First-principles data

Hf$_4$Cr$_2$ZnCd in Pmmm, orthorhombic, 1 + 1 superlattice
functional: DFT-r2SCAN
average distance from Cd to its 14 nearest neighbors: 3.129 Å